First-principles data

Compound	Space group	Theory	Remark	Result
scandium arsenate (ScAsO4)	P2_1/c	PBE	-	unit cell volume 129.0 Å³; number of atoms in the cell 12
Ba2H4Pt	I4/mmm	HSE06	-	cell volume (Z = 2) 245.8 Å³
Ta2CrS6	P-31m	SCAN+rVV10	-	unit cell volume 175.6 Å³; number of formula units Z 1
FeGa2Mn2Ni2Ru	P-4m2	PBEsol	-	volume of the unit cell 95.50 Å³; number of formula units Z 1; volume per atom 11.94 Å³
ordered Ba0.5Sr0.5TiO3	Cm	r2SCAN	-	unit-cell volume (20 atoms) 249.4 Å³; volume per atom 12.47 Å³
orthorhombic distrontium silicide	-	r2SCAN	-	conventional cell volume (Z = 4) 400.6 Å³
Pb6SeTe5	P2/m	PET-OMAD-S (machine-learned potential)	-	unit cell volume (12 atoms) 391.2 Å³
CuTiW2	P4mm	PBEsol	-	cell volume 58.82 Å³; number of formula units Z 1
BiS2SbTe	Cm	LDA	-	unit cell volume (20 atoms) 525.2 Å³
Be11C4N2	R-3m	r2SCAN	-	cell volume V (hexagonal axes) 362.6 Å³; number of formula units Z 3
Cu2Se2SiTe2Zn	C2	r²SCAN+rVV10	-	unit-cell volume (Z = 2) 375.5 Å³; volume per atom 23.47 Å³
AuCa3N	Pm-3m	HSE06	-	volume of the unit cell 112.9 Å³; number of formula units Z 1
ordered Ge0.5Sn0.5S0.25Te0.75	P4/mmm	PBEsol	-	unit cell volume (8 atoms) 214.6 Å³
GeN4Si2	P2_1/m	r2SCAN	-	unit cell volume 154.2 Å³; number of formula units Z 2
CdGeK2	Cmcm	SevenNet-0 (machine-learned potential)	-	unit cell volume (16 atoms) 550.2 Å³
AuBi2Pd2	C2/m	r2SCAN	-	cell volume (Z = 4) 430.2 Å³
Mg2VO4	C2/m	r²SCAN+D3(BJ)	-	unit cell volume 157.3 Å³; number of formula units Z 2; volume per atom 11.23 Å³
LiN2NiSr2	P4_2/mnm	r2SCAN	-	cell volume 210.1 Å³; number of formula units Z 2; volume per atom 17.51 Å³
As2CoFeK	P2_1/m	r2SCAN	-	cell volume V 201.0 Å³; number of atoms in the cell 10
PdZr8	I4/mmm	SG4	-	volume of the conventional unit cell (18 atoms) 379.2 Å³
BaHfN2O8	P-3	MACE-MPA-0 (machine-learned potential)	-	volume of the conventional unit cell (Z = 1) 155.3 Å³
BiIPb2	R-3m	CAM-B3LYP	doubtful: it relaxed to a cell whose proportions differ from the given one's by over 8%	volume of the conventional unit cell (hexagonal axes, 12 atoms) 442.9 Å³; volume per atom 36.90 Å³
CrHfKS4	P2/m	r2SCAN	-	volume of the conventional unit cell (Z = 1) 170.9 Å³
ScHf2Ir3	P4/mmm	r²SCAN+SOC	-	unit-cell volume (6 atoms) 102.6 Å³; volume per atom 17.10 Å³
AuBe2	Fd-3m	r2SCAN	-	unit cell volume (24 atoms) 262.8 Å³
CsScSiO4	F-43m	r2SCAN	-	conventional cell volume (28 atoms) 566.4 Å³; volume per atom 20.23 Å³
corundum-type indium(III) oxide	-	BLYP	-	volume of the conventional unit cell (hexagonal axes, 30 atoms) 420.6 Å³; volume per atom 14.02 Å³
Sb4Ta2O11	P-1	PBEsol	-	volume of the unit cell (34 atoms) 485.3 Å³
InGaMo2O8	P-3m1	TM	-	unit cell volume (12 atoms) 195.2 Å³; volume per atom 16.27 Å³
ZrSi2N4	R3m	PET-OMat-S (machine-learned potential)	-	conventional cell volume (hexagonal axes, Z = 6) 447.5 Å³
ordered ZnSe0.2Te0.8	Cm	r2SCAN	-	unit cell volume (20 atoms) 546.3 Å³; volume per atom 27.31 Å³
GaO3Ti	R3c	PET-OMat-S (machine-learned potential)	-	cell volume V (hexagonal axes, 30 atoms) 319.3 Å³; volume per atom 10.64 Å³